{"formula": "Ge8Si7Sn", "sg": "P-4m2, #115", "xc": "PET-OMAD-S (machine-learned potential)", "cell volume V (16 atoms) [Å³]": 352.4, "volume per atom [Å³]": 22.02}
{"formula": "C10H18MnN4O10", "sg": "C2/m", "xc": "r2SCAN+U+rVV10", "cell volume V [Å³]": 752.5, "number of atoms in the cell": 86, "volume per atom [Å³]": 8.750}
{"formula": "Cl2CuFK", "sg": "I4/mcm, #140", "xc": "SevenNet-l3i5 (machine-learned potential)", "cell volume V [Å³]": 420.0, "number of atoms in the cell": 20}
{"formula": "CdHgSTe", "sg": "Pmm2", "xc": "PET-MAD-S 1.6 (machine-learned potential)", "cell volume V [Å³]": 241.5, "number of formula units Z": 2}
{"formula": "C5Si4V", "sg": "P3m1, #156", "xc": "GGA-PBEsol", "cell volume V (10 atoms) [Å³]": 105.5}
{"formula": "Ba8Au2P", "sg": "C2/m", "xc": "MACE-MPA-0 (machine-learned potential)", "cell volume V (22 atoms) [Å³]": 1098}
{"formula": "Ir5Co7", "sg": "P3m1", "xc": "SevenNet-0 (machine-learned potential)", "remark": "not the ground state", "cell volume V [Å³]": 151.9, "number of atoms in the cell": 12}
{"formula": "Au3Pd2Y", "sg": "Imm2, #44", "xc": "r²SCAN", "cell volume V [Å³]": 220.9, "number of formula units Z": 2}
{"formula": "B2Na2O6Zr", "sg": "R-3m, #166", "xc": "HSE06", "cell volume V (hexagonal axes) [Å³]": 385.4, "number of formula units Z": 3}
{"formula": "Ge2Y", "sg": "Cmmm, #65", "xc": "GGA-PBEsol", "cell volume V (24 atoms) [Å³]": 494.6, "volume per atom [Å³]": 20.61}
{"formula": "Ac2CsF7", "sg": "Cmmm, #65", "xc": "r²SCAN", "cell volume V (Z = 2) [Å³]": 466.0, "volume per atom [Å³]": 23.30}
{"formula": "AlAsGaInP2", "sg": "Cm, #8", "xc": "GGA-PBEsol", "cell volume V (24 atoms) [Å³]": 544.4}
{"formula": "Ca2GeS4", "sg": "Pnma, #62", "xc": "HSE06", "cell volume V [Å³]": 717.4, "number of formula units Z": 4}
{"formula": "chalcopyrite BeP2Si", "xc": "r²SCAN", "cell volume V [Å³]": 267.1, "number of atoms in the cell": 16}
{"formula": "Ag3F", "sg": "P21/m", "xc": "r²SCAN", "cell volume V [Å³]": 123.8, "number of formula units Z": 2, "volume per atom [Å³]": 15.48}
{"formula": "GeNi2PdPtSi3", "sg": "Pm, #6", "xc": "r²SCAN", "cell volume V (Z = 1) [Å³]": 110.4}